Computed values

Within GGA-PBEsol, the (100) surface of ScZr2In3 [Cmmm] (6.6 Å film) is found to have a workfunction of 3.86 eV.

Within r²SCAN, the In5NiCo4 (110) surface [P4/mmm, tetragonal] (film 6.5 angstroms in thickness) (remark: doubtful) is found to have a workfunction of 4.24 eV.